Computed values

Formula & Symmetry & Case & Theory & Result & expt. \\
\hline
monoclinic CuCaF₅ & C2/c & - & r²SCAN & molar heat capacity at constant volume at 50 K 28.7 J/(mol K); molar heat capacity at constant volume at 100 K 72.1 J/(mol K); molar heat capacity at constant volume at 200 K 124.6 J/(mol K); molar heat capacity at constant volume at 298 K 147.0 J/(mol K); molar heat capacity at constant volume at 600 K 166.6 J/(mol K); molar heat capacity at constant volume at 1000 K 171.5 J/(mol K) & - \\
monoclinic IrSiO₄ & P2₁ & - & PET-MAD, harmonic, on a structure that the potential relaxed and DFT didn't & edge ratio ν_high/ν_low of the lowest-lying vibrational band gap predicted by an ML potential (1 for a gapless spectrum) 1.02; MLIP zero-point energy E_ZPE 89.9 meV per atom; S_vib (298 K, MLIP) 90.6 J/(mol K) & - \\
rhombohedral Al₄Hf₂C₅ & R3̄m & - & r²SCAN & distance to the convex hull 19 meV per atom; atomisation energy per atom 6.45 eV atom⁻¹; electronic density of states at the Fermi level N(EF) 0.16 per eV per atom; bare electronic specific heat coefficient γ 4.1 mJ/(mol K²); density 6.71 g/cm3; ΔHf (incl. SOC) -0.526 eV atom⁻¹ & - \\
monoclinic Bi₅Pt₃Te & P2/m & - & r²SCAN+rVV10 & distance to the convex hull 5 meV per atom; atomisation energy per atom 4.03 eV atom⁻¹; electronic density of states at the Fermi level N(EF) 0.39 per eV per atom; bare electronic specific heat coefficient γ 8.28 mJ/(mol K²); density 12.34 g/cm3; ΔHf (incl. SOC) -0.232 eV atom⁻¹ & - \\
NbO & Pm-3m & +1% uniaxial strain along [111], other dimensions held & PBEsol+DMFT & Sommerfeld coefficient γ 2.622 mJ/(mol K²) & unstrained NbO (ordered defect NaCl, Pm-3m): Sommerfeld coefficient = 2.48 mJ/(mol K²) \\
tetragonal AgPtZr₄ & P4/mmm & - & r²SCAN & distance to the convex hull 28 meV per atom; atomisation energy per atom 5.65 eV atom⁻¹; electronic density of states at the Fermi level N(EF) 0.48 per eV per atom; bare electronic specific heat coefficient γ 6.78 mJ/(mol K²); density 8.93 g/cm3; ΔHf (incl. SOC) -0.427 eV atom⁻¹ & - \\
triclinic C₁₄H₁₆AuS₆ & P1̄ & - & r²SCAN+rVV10 & distance to the convex hull 110 meV per atom; atomisation energy per atom 4.56 eV atom⁻¹; electronic density of states at the Fermi level N(EF) 0.06 per eV per atom; bare electronic specific heat coefficient γ 5.2 mJ/(mol K²); density 2.30 g/cm3; ΔHf (incl. SOC) -0.036 eV atom⁻¹ & - \\
RuIr2Co & P4/mmm & (110) surface, 3.8 Å film & PBEsol+DMFT & Sommerfeld coefficient γ 30.572 mJ/(mol K²) & - \\
monoclinic NbLa₂O₅ & C2/m & - & PET-MAD, harmonic, on a structure that the potential relaxed and DFT didn't & edge ratio ν_high/ν_low of the lowest-lying vibrational band gap predicted by an ML potential (1 for a gapless spectrum) 1.03; MLIP zero-point energy E_ZPE 53.8 meV per atom; S_vib (298 K, MLIP) 182.4 J/(mol K) & - \\
WC-type vanadium nitride (VN) & P6̄m2 & - & r²SCAN & coefficient of linear expansion at 300 K averaged over the three principal axes 4.557 ppm/°C; mean Gruneisen parameter ⟨γ⟩ (300 K) 1.512; constant-pressure heat capacity (Cp) at 300 K 33.04 J/(mol K); S_298.15 20.74 J/(mol K) & VN (B1, Fm-3m): linear thermal expansion coefficient = 9.2 10⁻⁶/K; VN (Fm-3m): standard entropy = 8.91 cal/(mol K) (298 K, S298 - S0, without zero-point entropy); VN (rock salt, Fm-3m): heat capacity = 38 J/(mol K) \\
FeZn6 & Fm-3m & +3% biaxial strain in the (111) plane, other dimensions held & PBEsol+DMFT & Sommerfeld coefficient γ 15.148 mJ/(mol K²) & - \\
cubic RuLu & Pm3̄m & - & PET-OMAD-S (machine-learned potential) & coefficient of linear expansion at 300 K averaged over the three principal axes 9.925 ppm/°C; mean Gruneisen parameter ⟨γ⟩ (300 K) 1.728; constant-pressure heat capacity (Cp) at 300 K 49.18 J/(mol K); S_298.15 79.74 J/(mol K) & - \\
monoclinic CrBiCa₂O₆ & P2₁/m & - & r²SCAN+U & 50 K vibrational entropy 10 J/(mol K); 100 K vibrational entropy 46 J/(mol K); 200 K vibrational entropy 130 J/(mol K); 298 K vibrational entropy 203 J/(mol K); 600 K vibrational entropy 357 J/(mol K); 1000 K vibrational entropy 479 J/(mol K) & - \\
orthorhombic PtSiS & Pca2₁ & - & r²SCAN & molar heat capacity at constant volume at 50 K 10.5 J/(mol K); molar heat capacity at constant volume at 100 K 28.8 J/(mol K); molar heat capacity at constant volume at 200 K 53.4 J/(mol K); molar heat capacity at constant volume at 298 K 63.6 J/(mol K); molar heat capacity at constant volume at 600 K 71.7 J/(mol K); molar heat capacity at constant volume at 1000 K 73.8 J/(mol K) & - \\
hexagonal Y₅Ca & P6̄2m & - & r²SCAN & distance to the convex hull 39 meV per atom; atomisation energy per atom 3.74 eV atom⁻¹; electronic density of states at the Fermi level N(EF) 0.67 per eV per atom; bare electronic specific heat coefficient γ 9.48 mJ/(mol K²); density 3.89 g/cm3 & - \\
tetragonal ZnFeMn₆N₂ & P4/mmm & - & r²SCAN, harmonic, at constant volume & Cv (r2SCAN, harmonic, T = 298 K) 212 J/(mol K) & - \\